[r2SCAN] La4Rh12B3As (space group Im-3m): electronic DOS at the Fermi energy = 0.61 per eV per atom
[r2SCAN] PuBrF2 (space group Cmcm): electron effective mass m* = 17.00 m₀
[r2SCAN] YAgS2 (space group P-421m) (remark: without LO-TO splitting): highest Γ-point phonon frequency = 323 cm⁻¹
[r2SCAN] amorphous SiO2/largely crystalline HfO2 with an oxide layer of 75% Y and 25% La (remark: a learned potential made the glass): Vth shift = -0.357 V, Δt (thickness added to the stack) = 2.643 Å, formation energy E_f per cation (crystalline oxide reference) = -0.188 eV
[r2SCAN+rVV10] Ba5In4Bi5 (space group P4nc): EFG Vzz (In) = 12.1 ×10²¹ V/m², ηQ(In) = 0.20, In quadrupolar coupling constant CQ (absolute value) = 225 MHz, position of the highest-frequency peak in the indium NQR spectrum = 37.4 MHz
[r2SCAN+U+rVV10] Pb3VBr8 (space group R-3m): Weiss temperature θW = -2.6 K
[HSE06] K3BAs2 (space group C2/c): calculated direct band gap = 2.39 eV, calculated band-gap energy (incl. SOC) = 2.06 eV
[r2SCAN] YCuAgIn (space group F-43m), (110) slab, YCuAgIn-terminated, with YCuAgIn beneath: mean of the two principal surface stresses (tension positive) = 1.7 N/m
[r2SCAN] HfIrGa2 (space group Cmcm): ρλ along the worst axis = 25.4 ×10⁻¹⁶ Ω m²
[r2SCAN] Y5InSi2 (space group I4/mcm): interstitial electron count per f.u. = 0.08
[r2SCAN+U] CuMnV4O12 (space group C2): Curie point = 26 K, T_ord (mean field) = 40 K, Weiss temperature θW = 6.6 K, spin-wave bandwidth = 15 meV, spin wave stiffness parameter Dsw = 35 meV Å², exchange stiffness = 0.23 pJ/m
[r2SCAN with HSE06 band edges] AgSbF6 (space group Ia-3), sulfur-for-fluorine substitution (SF), in the growth regime where the defect forms most readily (remark: further charges may be stable): defect formation energy ΔHD,q (q = 0, EF = EV) = 1.53 eV, defect formation energy ΔHD,q (q = -1, EF = EV) = 3.79 eV
[r2SCAN] cubic BAs (space group F-43m), As on B's site next to C on As's site (remark: As_B–C_As(0) can rearrange into a lower defect; As_B–C_As can rearrange into a lower defect): trap level Et − Ev (0/-1) = 1.24 eV
[vdW-DF3-opt2] Ca2AuO2Br (space group R-3m), (0001) biaxial strain, ε∥ = -4.5%, ε⊥ = 0: total energy per atom referenced to zero strain = 41.65 meV/atom, ⟨σ∥⟩ (tension positive) = -8.211 GPa
[r2SCAN] NaPrP2S6 (space group P21/c) (remark: 4f levels left out): E_above_hull = 0.0 meV/atom, D_calc = 3.04 g/cc
[r2SCAN+U] Li2Co3MnO8 (space group C2/m): magnetic moment per atom = 0.00 Bohr magnetons per atom